formula & symmetry & method & remark & total magnetic moment [μB/formula unit] \\
\hline
kotoite-type Mn$_3$(BO$_3$)$_2$ & - & r2SCAN+U & the magnetic order is undecided & 0.00 \\
trigonal Sr(OH)$_2$ & P-3m1 & optB86b-vdW & - & 0.00 \\
FeVO4 & Cmcm & r2SCAN+U & - & 0.00 \\
tetragonal NaAgCrO$_4$ & I-4 & PBE & - & 0.00 \\
monoclinic CuFe$_4$VO$_8$ & C2/m & r2SCAN+U & - & 2.00 \\
rhombohedral Ge$_2$TeSe & R3m & r2SCAN+rVV10 & - & 0.00 \\
rhombohedral CuFe$_2$O$_4$ & R3m & r2SCAN & - & 6.00 \\
tetragonal NbVO$_4$ & I-4 & r2SCAN+rVV10 & - & 2.00 \\
rhombohedral Fe$_2$Co$_2$Al$_7$ & R-3m & r2SCAN & - & 0.00 \\
orthorhombic Fe$_4$CoIr$_7$ & Cmmm & PBEsol & not the ground state & 7.55 \\
YAgTe2 & P212121 & r2SCAN & - & 0.00 \\
orthorhombic BaHfF$_6$ & Cmme & HSE06 & - & 0.00 \\
cubic SrCaCrReO$_6$ & F-43m & PBE+U & doubtful; another spin order may be lower & 1.0 \\
tetragonal Mg$_4$In$_2$N & I4$_1$/amd & revTPSS & - & 0.00 \\
monoclinic CuCrTe$_4$ & P2/m & r2SCAN+rVV10 & - & 0.00 \\
orthorhombic LaBiMoO$_6$ & Pcca & r2SCAN+U & - & 0.00 \\